Sn2Sb2O5 [P2/m] by r2SCAN+rVV10 -> volume of the unit cell (18 atoms) 281.9 Å³